Computed values

CSi₃ [R3m] | GFN1-xTB (tight binding) | cell volume (hexagonal axes, 24 atoms) 389.5 Å³
In₄B₂P₃As₃ [P3m1] | PET-OMAD-S (machine-learned potential) | cell volume 261.7 Å³ | number of atoms in the cell 12 | volume per atom 21.81 Å³
GaInBAs₃ [Imm2] | DFT-r2SCAN | volume of the unit cell 254.3 Å³ | number of atoms in the cell 12
Bi₂ZnBa₂ [Ibam] | PBE+D3 | volume of the unit cell 769.4 Å³ | number of formula units Z 4